DFT results

Mg8Ga3 in P-1
functional: r²SCAN
mean Bader basin volume (Mg): 8.5 Å³
mean Bader basin volume (Ga): 51.2 Å³